1T'-MoTe2(001)/cubic BP(110) interface
functional: r²SCAN+rVV10
shortest distance across: 3.50 Å
interface dipole: -0.47 eV

Cs3Ag3Sb2 [R-3m, rhombohedral]
functional: r²SCAN+rVV10
energy above hull: 0.0 meV/atom
cohesive energy: 2.60 eV/atom
density: 5.54 g/cm³
formation energy with spin-orbit coupling: -0.419 eV/atom

Y10IrAl3(10-11) surface [P63/mmc, hexagonal], outermost layer 2 Y, subsurface 2 Y and 3 Y
functional: r2SCAN meta-GGA
work function: 2.88 eV

Rh12IrPt3 [P4/mmm, tetragonal]
functional: r2SCAN meta-GGA
mean Bader basin volume (Rh): 13.5 Å³
mean Bader basin volume (Ir): 15.2 Å³
mean Bader basin volume (Pt): 15.8 Å³